| crystal | space group | functional | CIE 1976 lightness | CIELAB a* | CIELAB b* | CIELAB chroma C* |
|---|---|---|---|---|---|---|
| Hf4BN3 | Pm-3m | r²SCAN | 75 | 1 | 14 | 14 |
| PdPtZn | I4mm | r²SCAN | 82 | 1 | 5 | 5 |
| SrNiBN | P4/nmm | r²SCAN | 70 | 0.00 | 7 | 7 |
| Ti4Ga5Sn | P4/m | r²SCAN | 76 | -1 | 1 | 1 |